Computed values

Q: What does HSE06 + spin-orbit coupling give for chalcopyrite silver indium ditelluride?
A: The undoped electrical conductivity over relaxation time at 600 K is 0.0012 ×10¹⁸ per Ω m s and the undoped electrical conductivity over relaxation time at 900 K is 0.029 ×10¹⁸ per Ω m s.

Task: estimate the HSE06 + spin-orbit coupling result for Ag2In2SiSe6 [Cc].
Answer: undoped electrical conductivity over relaxation time at 900 K 0.00097 ×10¹⁸ per Ω m s

Task: estimate the r2SCAN + spin-orbit coupling result for Pt₄Sb₄Ti₂Zr [I4̄2m, #121] (remark: The undoped crystal's own electrons and holes change the coefficient by 10 μV/K or more up to 10¹⁹ per cm³ at 900 K, and the second set's often at heavier doping and lower temperature too. Those values hang on the gap, and on giving electrons and holes the same relaxation time. HSE06 gives these bands a gap of 1.40 eV).
Answer: undoped electrical conductivity over relaxation time at 600 K 0.00095 ×10¹⁸ per Ω m s and undoped electrical conductivity over relaxation time at 900 K 0.035 ×10¹⁸ per Ω m s

Q: What does HSE06 + spin-orbit coupling give for AsOSbSr₄ [I4mm, #107]?
A: The undoped electrical conductivity over relaxation time at 900 K is 0.00024 ×10¹⁸ per Ω m s.

Task: estimate the r2SCAN + spin-orbit coupling result for stage-1 rubidium graphite (remark: The undoped crystal's own electrons and holes change the coefficient by 10 μV/K or more up to 10²¹ per cm³ at 300 K, up to 10²¹ at 600 K and up to 10²¹ at 900 K, and the second set's often at heavier doping and lower temperature too. Those values, of which some even have their sign reversed, hang on the overlap, and on giving electrons and holes the same relaxation time. r2SCAN can close a real gap. HSE06 gives these bands no gap).
Answer: intrinsic a-axis conductivity normalised by the relaxation time τ at 300 K 470 ×10¹⁸ per Ω m s, intrinsic a-axis conductivity normalised by the relaxation time τ at 600 K 470 ×10¹⁸ per Ω m s, intrinsic a-axis conductivity normalised by the relaxation time τ at 900 K 470 ×10¹⁸ per Ω m s, intrinsic b-axis conductivity normalised by the relaxation time τ at 300 K 470 ×10¹⁸ per Ω m s, intrinsic b-axis conductivity normalised by the relaxation time τ at 600 K 470 ×10¹⁸ per Ω m s and intrinsic b-axis conductivity normalised by the relaxation time τ at 900 K 470 ×10¹⁸ per Ω m s

Task: estimate the HSE06 + spin-orbit coupling result for ZnGeSe2 [P3m1].
Answer: undoped electrical conductivity over relaxation time at 900 K 0.00070 ×10¹⁸ per Ω m s

Q: What does r2SCAN + spin-orbit coupling give for BeCd₃Te₄ [I4̄2m, #121]?
A: The intrinsic a-axis conductivity normalised by the relaxation time τ at 900 K is 0.00047 ×10¹⁸ per Ω m s and the intrinsic σ/τ along c at 900 K is 0.00043 ×10¹⁸ per Ω m s.

Q: What does HSE06 + spin-orbit coupling give for AlAuTe [C2/m, #12]?
A: The undoped electrical conductivity over relaxation time at 300 K is 46 ×10¹⁸ per Ω m s, the undoped electrical conductivity over relaxation time at 600 K is 49 ×10¹⁸ per Ω m s and the undoped electrical conductivity over relaxation time at 900 K is 53 ×10¹⁸ per Ω m s.